Simulation summary

TiAgF$_{6}$ [C2/m, no. 12] by r²SCAN+rVV10 → ρ$_{calc}$ 4.09 g/cm3